Calculated properties

We ran r²SCAN+rVV10 on HfInBiSe (#35) and found that its volume of the conventional unit cell (Z = 40) is 4002 Å³. When GeCu2O4 (#70) is calculated with r2SCAN, the volume of the conventional unit cell (Z = 8) is 606.6 Å³ and the volume per atom is 10.83 Å³. We ran r2SCAN on Cr2GeO5 (#15) and found that its volume of the conventional unit cell (32 atoms) is 313.6 Å³. When Sr2CaZn9 (C2/m) is calculated with SevenNet-l3i5 (machine-learned potential), the volume of the conventional unit cell is 490.8 Å³ and the number of atoms in the cell is 24. When Pb4MnO5 (#11) is calculated with r²SCAN+U, the volume of the conventional unit cell (Z = 2) is 433.6 Å³ and the volume per atom is 21.68 Å³. We ran PET-OMat-S (machine-learned potential) on TaTiCu3Ga (#38) and found that its volume of the conventional unit cell (12 atoms) is 173.0 Å³. We ran PBEsol on Mg3SiO (Pm-3m) and found that its volume of the conventional unit cell (Z = 1) is 73.32 Å³. We ran MACE-MPA-0 (machine-learned potential) on MnFe3In4 (P4/mmm) and found that its volume of the conventional unit cell (8 atoms) is 134.4 Å³. When Sr2Ag2Al (Immm) is calculated with r2SCAN, the volume of the conventional unit cell is 271.7 Å³ and the number of atoms in the cell is 10. We ran r2SCAN on IrCo3 (#44) and found that its volume of the conventional unit cell is 94.16 Å³ and its number of formula units Z is 2. When BaSrBeAs2 (#8) is calculated with r²SCAN+SOC, the volume of the conventional unit cell (20 atoms) is 576.0 Å³ and the volume per atom is 28.80 Å³. When TaV3Ge2C2 (#156) is calculated with MACE-MPA-0 (machine-learned potential), the volume of the conventional unit cell (Z = 1) is 99.50 Å³.